When tetragonal AlKMg2Te4 (I-42m) is calculated with optPBE-vdW, the calculated E_g^dir is 1.581 eV.
We ran r²SCAN on trigonal GeSi2 (P-3m1) (under biaxial strain of +2.4% in the (0001) plane, other dimensions fixed) and found that its calculated E_g^dir is 0.457 eV.
When the orthorhombic SnCaBa (010) surface (Pnma) (7.9 Å thick film) is calculated with HISS, the calculated E_g^dir is 0.420 eV.
When a sheet of Hf2TiS5Se (Cm) (1 layer) is calculated with HSE06+D3, the calculated E_g^dir is 1.357 eV.
When tetragonal BaO2 (I4/mmm) (+0.75% uniaxial strain along [110]) is calculated with SCAN0, the calculated E_g^dir is 4.793 eV.
When monoclinic niobium pentoxide (C2/m) (+3.38% shear, axes [100] and [010]) is calculated with DD-r²SCANH, the calculated E_g^dir is 5.250 eV. Experiment gives unstrained Nb2O5 (orthorhombic, Pbam) a band gap of 3.5 eV.
We ran DD-r²SCANH on monoclinic ordered CuIn0.5Al0.5O2 (P2/m) and found that its calculated E_g^dir is 3.053 eV.
We ran vdW-DF2 on cubic NbAlPb2O6 (Fm-3m) and found that its calculated E_g^dir is 2.877 eV.
We ran HSE06 on tetragonal HgZn2S2Te (I-4m2) (at 1.5 GPa) and found that its calculated E_g^dir is 1.400 eV and its hole effective mass m_h* harmonically averaged over directions is 0.261 m0.
We ran HSE06 on rhombohedral ordered In0.4Ga0.6As0.8Sb0.2 (R3m) (in the unit cell of In2Ga3P4Sb) and found that its calculated E_g^dir is 0.497 eV.
We ran HSEsol on 4H-germanium (P63/mmc) (under uniaxial strain of +3% in the [0001] direction, other dimensions fixed) and found that its calculated E_g^dir is 0.290 eV.
When layered perovskite strontium orthotitanate (+1.5% shear, axes [001] and [110]) is calculated with HSE06, the calculated E_g^dir is 3.663 eV.
We ran MS1 on tetragonal ordered Mg0.2Zn0.8S0.2Se0.8 (I-4m2) (in the unit cell of CdZn4SSe4) and found that its calculated E_g^dir is 2.020 eV.
When orthorhombic ordered In0.5Al0.5Te (Pnma) is calculated with HSE12, the calculated E_g^dir is 0.460 eV.
We ran PBEsol on tetragonal Ga2S2Te (I41md) (under uniaxial strain of +1% in the [100] direction) and found that its calculated E_g^dir is 2.111 eV.
We ran PBEsol+D3(BJ) on the orthorhombic indium sulfide (100) surface (Imm2) (11.8 Å thick film) and found that its calculated E_g^dir is 1.791 eV. In the lab, bulk In2S3 (β, tetragonal, spinel type, I41/amd) shows a smallest direct gap of 2.03 eV.
When rhombohedral ordered Ga0.5Al0.5N (R3m) ((10-10) in-plane biaxial strain of +2%) is calculated with RS-DDH+SOC, the calculated E_g^dir is 3.872 eV.
We ran r²SCANh+SOC on tetragonal Zn4Hg3S7 (I-4m2) and found that its calculated E_g^dir is 1.660 eV.
When Rb2Sc2F4Br3Cl (I4mm) (-3% biaxial strain in the (001) plane) is calculated with DD-RSH-CAM, the calculated E_g^dir is 7.794 eV.
When RbKAlF5 (Pmmm) is calculated with HISS+SOC, the calculated E_g^dir is 9.623 eV.
When antiperovskite SnCa3O (under uniaxial strain of -3% in the [111] direction) is calculated with r²SCAN0, the calculated E_g^dir is 1.207 eV, the E_strained − E_unstrained is 9.408 meV/atom and the tension-positive uniaxial stress is -4.266 GPa.
When monoclinic ordered WS0.75Se1.25 (Pm) is calculated with HSE06@PBE, the calculated E_g^dir is 1.728 eV.
When cubic RhTlCs2F6 (Fm-3m) is calculated with r²SCAN, the calculated E_g^dir is 2.514 eV.
We ran HISS on rhombohedral ordered AuAl0.5In0.5O2 (R-3m) (in the unit cell of Au2AlGaO4) and found that its calculated E_g^dir is 2.694 eV.
When MgZn4SeTe4 (Imm2) (-1.2% uniaxial strain along [001]) is calculated with TASK, the calculated E_g^dir is 2.739 eV.
We ran MS-B86bl on ScAlPAs (R3m) (+0.5% biaxial strain in the (11-20) plane) and found that its calculated E_g^dir is 1.766 eV.
When K2CaCl4 (C2/m) (-1% biaxial strain in the (010) plane) is calculated with HSE06, the calculated E_g^dir is 6.502 eV.
We ran B3PW91 on rhombohedral AgCs2I (R3m) and found that its calculated E_g^dir is 2.864 eV.
When cubic BiLi3O4 (I-43m) (in the unit cell of Li3NbO4) is calculated with DD-RSH-CAM, the calculated E_g^dir is 4.555 eV and the 50th-percentile optical transition energy is 11.14 eV.
We ran rVV10 on orthorhombic Cu2SiO3 (Cmc21) ((100) in-plane biaxial strain of -1.6%) and found that its calculated E_g^dir is 1.234 eV.
We ran r²SCAN on triclinic AlScZnSSe3 (P1) and found that its calculated E_g^dir is 2.715 eV.
We ran HSE06 on cubic HfAg2SO6 (Fm-3m) (at 7.5 GPa) and found that its calculated E_g^dir is 4.569 eV and its hole effective mass m_h* harmonically averaged over directions is 2.482 m0.